First-principles data

Q: What does r2SCANh, of the electrons alone, at long wavelengths give for CaAu2O4 [I4_1/a]?
A: The refractive index anisotropy (Δn) is 0.301 and the refr. index is 2.389.

Q: What does r2SCANh, of the electrons alone, at long wavelengths give for titanite-type CaGe2O5 [C2/c]?
A: The refractive index anisotropy (Δn) is 0.054 and the refr. index is 1.840.

Q: What does r2SCANh, of the electrons alone, at long wavelengths give for NaErTi2O6 [Pmn2_1]?
A: The refractive index anisotropy (Δn) is 0.099 and the refr. index is 2.262.

Q: What does HSEsol, of the electrons alone, at long wavelengths give for chalcopyrite cadmium tin phosphide [I-42d]?
A: The refractive index anisotropy (Δn) is 0.036 and the refr. index is 3.133.
Experimentally, it has a refractive index of 3.1 (chalcopyrite, at 1600 nm).